Calculated properties

Calculations on O_i in ordered K1.5Na0.5ThO3 [C2/c] with r2SCAN with HSE06 band edges (remark: further charges may be stable) yield a zero-phonon transition energy for hole capture by the q = -2 defect of 2.75 eV, a Franck–Condon relaxation energy on hole trapping by the -2 charge state of 1.30 eV, a PL band maximum ħω_max for radiative capture of a VBM hole in charge state -2 of 1.45 eV and an emission linewidth at 300 K for hole capture by the -2 charge state of 0.64 eV.

With HSE06, we obtain for Co_Si in 8H-CSi [P63mc] (2b position, fractional coordinates 1/3, 2/3, 0.12) (remark: further charges may be stable) a zero-phonon transition energy for hole capture by the q = -1 defect of 1.37 eV, a Franck–Condon relaxation energy on hole trapping by the -1 charge state of 0.27 eV, a mean phonon energy of the q → q + 1 hole-capture transition with q = -1 of 87 meV, a lower-bound estimate of the Huang–Rhys parameter S for hole trapping in charge state -1 of 3.1, a classical barrier for nonradiative hole capture in charge state -1 of 1.10 eV and a PL band maximum ħω_max for radiative capture of a VBM hole in charge state -1 of 1.10 eV.

With r2SCAN with HSE06 band edges, we obtain for S_N in N12OP6Zn4 [I-43m] (remark: further charges may be stable) a zero-phonon transition energy for hole capture by the q = -1 defect of 3.78 eV, a Franck–Condon relaxation energy on hole trapping by the -1 charge state of 1.13 eV, a mean phonon energy of the q → q + 1 hole-capture transition with q = -1 of 41 meV, a lower-bound estimate of the Huang–Rhys parameter S for hole trapping in charge state -1 of 27.6, a classical barrier for nonradiative hole capture in charge state -1 of 1.55 eV and a PL band maximum ħω_max for radiative capture of a VBM hole in charge state -1 of 2.65 eV.

With r2SCAN+rVV10 with HSE06 band edges, we obtain for Ge vacancy in beta-GeS2 [P21/c] (site 4e at 0.34 0.5 0.7) (remark: further charges may be stable) a zero-phonon transition energy for hole capture by the q = -2 defect of 2.23 eV, a Franck–Condon relaxation energy on hole trapping by the -2 charge state of 0.33 eV, a mean phonon energy of the q → q + 1 hole-capture transition with q = -2 of 32 meV, a lower-bound estimate of the Huang–Rhys parameter S for hole trapping in charge state -2 of 10.0, a classical barrier for nonradiative hole capture in charge state -2 of 2.79 eV and a PL band maximum ħω_max for radiative capture of a VBM hole in charge state -2 of 1.91 eV.

With r2SCAN with HSE06 band edges, we obtain for P_S in hexagonal Ga2S3 (crystallographic site 6a located at 0.0, 0.35, 0.87) a ZPL (e⁻ capture at q = 0) of 2.08 eV, a relaxation energy for electron capture in charge state 0 of 0.55 eV, a mean phonon energy of the q → q − 1 electron-capture transition with q = 0 of 28 meV, a S (Huang–Rhys, lower bound) for e⁻ capture at q = 0 of 19.8, a classical ΔEb for nonradiative electron capture at charge 0 of 1.05 eV and a free-to-bound emission peak (radiative electron capture, initial q = 0) of 1.53 eV.

Calculations on Mg on Y's site in YMgAlSe4 [Imma] with r2SCAN+rVV10 with HSE06 band edges (remark: further charges may be stable) yield a ZPL (e⁻ capture at q = 0) of 0.99 eV, a relaxation energy for electron capture in charge state 0 of 0.67 eV, a mean phonon energy of the q → q − 1 electron-capture transition with q = 0 of 24 meV, a S (Huang–Rhys, lower bound) for e⁻ capture at q = 0 of 27.4 and a classical ΔEb for nonradiative electron capture at charge 0 of 0.04 eV.

Calculations on vanadium on the strontium site in Au2BaO8Sr4 [I4/mmm] with r2SCAN with HSE06 band edges yield a zero-phonon transition energy for hole capture by the q = 0 defect of 1.79 eV, a Franck–Condon relaxation energy on hole trapping by the 0 charge state of 0.69 eV, a mean phonon energy of the q → q + 1 hole-capture transition with q = 0 of 59 meV, a lower-bound estimate of the Huang–Rhys parameter S for hole trapping in charge state 0 of 11.7 and a PL band maximum ħω_max for radiative capture of a VBM hole in charge state 0 of 1.10 eV.

With r2SCAN with HSE06 band edges, we obtain for O_i in monoclinic O3RbTa a zero-phonon transition energy for hole capture by the q = -2 defect of 2.66 eV.

Calculations on Y_i in M-O4TaY with r2SCAN with HSE06 band edges yield a zero-phonon transition energy for hole capture by the q = +2 defect of 3.71 eV, a Franck–Condon relaxation energy on hole trapping by the +2 charge state of 0.62 eV, a mean phonon energy of the q → q + 1 hole-capture transition with q = +2 of 62 meV, a lower-bound estimate of the Huang–Rhys parameter S for hole trapping in charge state +2 of 10.0, a classical barrier for nonradiative hole capture in charge state +2 of 3.86 eV and a PL band maximum ħω_max for radiative capture of a VBM hole in charge state +2 of 3.09 eV.

With r2SCAN with HSE06 band edges, we obtain for Sn_Bi in Bi6O20P4Sr [P-1] (atomic position 2i: 0.19, 0.7, 0.67) (remark: further charges may be stable) a ZPL (e⁻ capture at q = 0) of 2.62 eV, a relaxation energy for electron capture in charge state 0 of 1.29 eV, a mean phonon energy of the q → q − 1 electron-capture transition with q = 0 of 59 meV, a S (Huang–Rhys, lower bound) for e⁻ capture at q = 0 of 22.0, a classical ΔEb for nonradiative electron capture at charge 0 of 0.34 eV and a free-to-bound emission peak (radiative electron capture, initial q = 0) of 1.33 eV.

With r2SCAN+rVV10 with HSE06 band edges, we obtain for Cl on O's site in C6H7BrO3 [P212121] (site 4a at 0.18 0.53 0.74) a ZPL (e⁻ capture at q = 0) of 3.01 eV and a relaxation energy for electron capture in charge state 0 of 2.20 eV.

With r2SCAN+rVV10 with HSE06 band edges, we obtain for Va_Te in ordered Mg0.5Cd0.5Te0.5Se0.5 [R3m] a ZPL (e⁻ capture at q = +2) of 1.12 eV and a classical ΔEb for nonradiative electron capture at charge +2 of 0.00 eV.